Computed values

Li2CoGa (I-4m2) | r²SCAN | unit cell volume: 104.4 Å³ | number of formula units Z: 2